Computed values

CaAuIn in #189; r2SCAN meta-GGA; unscreened Drude ħω_p 4.50 eV; smallest principal value of unscreened ħω_p 4.02 eV; energy of the lowest plasmon mode 10.83 eV; quasi-static Q_LSPR (−ε1/ε2) at 633 nm 0.58; solar absorptance at zero transmittance 35 %; visible light transmittance of a 10 nm film 29 %